Q: What does PET-OMat-S (machine-learned potential) give for CoCu5Al (I4mm)?
A: The unit-cell volume (14 atoms) is 169.3 Å³.

Q: What does HISS+SOC give for Ca$_6$SnSe$_2$S$_6$ (Fm$\bar{3}$m, #225)?
A: The cell volume (60 atoms) is 1510 Å³.

Task: estimate the r2SCAN+rVV10 result for Rb$_3$YCl$_6$ (R$\bar{3}$, #148).
Answer: cell volume (hexagonal axes) 1025 Å³ and number of atoms in the cell 30

Task: estimate the DFT-r2SCAN result for IrPtNi$_2$Si$_4$ (Pm, #6).
Answer: unit-cell volume (8 atoms) 107.4 Å³ and volume per atom 13.42 Å³

Q: What does DFT-PBEsol give for Ta$_2$CrWN$_4$ (Pm, #6)?
A: The volume of the unit cell is 79.82 Å³ and the number of atoms in the cell is 8.

Q: What does SevenNet-l3i5 (machine-learned potential) give for magnesium selenide (MgSe) (R3m, #160)?
A: The unit cell volume (hexagonal axes, Z = 12) is 648.5 Å³ and the volume per atom is 27.02 Å³.

Task: estimate the r2SCAN+rVV10 result for CaSb$_3$O$_6$ (R$\bar{3}$, #148).
Answer: volume of the conventional unit cell (hexagonal axes) 912.0 Å³ and number of atoms in the cell 60

Task: estimate the PET-OMat-S (machine-learned potential) result for TaNbP$_2$ (P$\bar{6}$m2, #187).
Answer: cell volume V (4 atoms) 78.08 Å³

Task: estimate the r2SCAN+rVV10 result for SrPb$_3$S$_4$ (P4/mmm, #123).
Answer: unit cell volume (8 atoms) 211.9 Å³

Q: What does DFT-PBEsol give for AlIn3Ga2As2P4 (C2)?
A: The unit-cell volume (24 atoms) is 564.0 Å³.

Task: estimate the HSEsol result for copper indium telluride (CuInTe$_2$) (Cm, #8).
Answer: conventional cell volume 235.1 Å³ and number of atoms in the cell 8

Task: estimate the r2SCANh result for ScAg$_2$ (I4/mmm, #139).
Answer: volume of the conventional unit cell (Z = 2) 111.2 Å³

Q: What does MACE-MPA-0+D3(BJ) (machine-learned potential) give for Sb2O2S (P21/m)?
A: The conventional cell volume is 200.8 Å³, the number of formula units Z is 2 and the volume per atom is 20.08 Å³.

Q: What does HSE06+D3 give for Cd$_4$As$_2$I$_3$ (Pa$\bar{3}$, #205)?
A: The volume of the conventional unit cell (72 atoms) is 2137 Å³.

Task: estimate the r2SCAN+D3(BJ) result for 3C-aluminum nitride.
Answer: unit cell volume (8 atoms) 83.07 Å³

Task: estimate the r2SCAN+rVV10 result for LiIrAl$_2$ (Fm$\bar{3}$m, #225).
Answer: conventional cell volume 215.0 Å³ and number of formula units Z 4

Q: What does r2SCAN+rVV10 give for RbEuZnS$_3$ (Cmcm, #63)?
A: The unit cell volume is 627.6 Å³ and the number of atoms in the cell is 24.

Q: What does DFT-r2SCAN give for Cs$_2$TlCrF$_6$ (Fm$\bar{3}$m, #225)?
A: The cell volume V is 770.5 Å³ and the number of atoms in the cell is 40.

Q: What does RPBE give for RuSi$_2$ (Fm$\bar{3}$m, #225)?
A: The cell volume (12 atoms) is 186.6 Å³.

Q: What does r2SCAN+rVV10 give for Ag1 Te2 Tm1 (P-3m1, #164)?
A: The cell volume (Z = 1) is 110.6 Å³.

Task: estimate the r2SCAN+rVV10 result for Zr$_2$Nb$_4$In (I4/mmm, #139).
Answer: volume of the conventional unit cell 275.8 Å³ and number of formula units Z 2

Q: What does rigid-ion Morse (force field) give for CaZn$_5$O$_6$ (P3m1, #156)?
A: The unit cell volume is 151.8 Å³ and the number of atoms in the cell is 12.

Task: estimate the DFT-r2SCAN result for PdAgSn$_2$ (P$\bar{3}$m1, #164).
Answer: volume of the unit cell 86.16 Å³ and number of atoms in the cell 4

Q: What does DFT-r2SCAN give for BaAl$_2$As$_2$O$_7$ (R32, #155)?
A: The unit cell volume (hexagonal axes, Z = 3) is 590.0 Å³.

Task: estimate the PET-MAD-S 1.6+D3(BJ) (machine-learned potential) result for BaZnPF (P4/nmm, #129).
Answer: unit cell volume 159.5 Å³ and number of formula units Z 2

Q: What does MS1 give for LuAlTa$_2$O$_8$ (Cmmm, #65)?
A: The cell volume is 279.3 Å³ and the number of atoms in the cell is 24.

Task: estimate the DFT-PBEsol result for CrMoCN (P-6m2).
Answer: unit cell volume 71.86 Å³ and number of atoms in the cell 8

Task: estimate the PBE+U result for GdFe$_4$Al (P6/mmm, #191).
Answer: unit cell volume 271.1 Å³ and number of atoms in the cell 18

Task: estimate the r2SCAN+rVV10 result for BaFeCu$_5$As$_2$ (Pmm2, #25).
Answer: cell volume 153.0 Å³, number of formula units Z 1 and volume per atom 17.00 Å³

Q: What does DFT-PBE give for TaVCN (R3m, #160)?
A: The unit cell volume (hexagonal axes, 12 atoms) is 121.7 Å³.

Task: estimate the DFT-r2SCAN result for ZrIrCo (Imma, #74).
Answer: unit cell volume (12 atoms) 181.2 Å³

Task: estimate the r2SCAN+rVV10 result for C$_{12}$H$_{34}$Cl$_6$O$_{14}$Tb$_2$ (P$\bar{1}$, #2).
Answer: cell volume V 643.3 Å³ and number of atoms in the cell 68